Calculated properties

LuU<sub>2</sub>N<sub>3</sub> (I4/mmm); PET-OMat, harmonic, at constant volume, on a structure that the potential relaxed and DFT didn't; harmonic heat capacity at 298 K by a learned potential: 127.8 J/(mol K)
Li₃FeMoO₅ (P-1, no. 2); harmonic phonons (r²SCAN+U, with PBEsol+U's Born charges); ratio of the lowest phonon gap's upper edge to its lower (1 if there is no gap) by r2SCAN+U: 1; zero-point energy by r2SCAN+U: 66.3 meV per atom; vibrational entropy at 298 K by r2SCAN+U: 172 J/(mol K); harmonic heat capacity at 298 K by r2SCAN+U: 193 J/(mol K)